Simulation summary

- CoPdNi4B2 in Pm, #6: PBEsol (remark: another spin order may be lower) net moment m per formula unit 1.27 μ_B
- NpZn3 in Pm-3m, #221: PBEsol (remark: not the ground state) net moment m per formula unit 0.00 μ_B
- Sn4B2O11 in P2, #3: r²SCAN net moment m per formula unit 0.00 μ_B
- Li2TiS3 in C2/m: r²SCAN net moment m per formula unit 0.00 μ_B
- CdMnS2 in Pmm2: PBEsol (remark: not the ground state) net moment m per formula unit 5.0 μ_B
- Sc2B3C9 in Pm, #6: PBE net moment m per formula unit 0.00 μ_B
- WCo in P4/mmm: r²SCAN net moment m per formula unit 0.00 μ_B
- HgMn3SeTe3 in P3m1: HSE06 (remark: not the ground state) net moment m per formula unit 15.00 μ_B
- GaFe3O6 in R3, #146: r2SCAN+rVV10 net moment m per formula unit 5.0 μ_B
- Zn6GaZrTiO4N5 in Cc, #9: HSE06 net moment m per formula unit 0.00 μ_B
- TaVSe5 in I4mm: PBEsol net moment m per formula unit 0.17 μ_B
- SrRhAl4 in Cmcm, #63: r²SCAN net moment m per formula unit 0.00 μ_B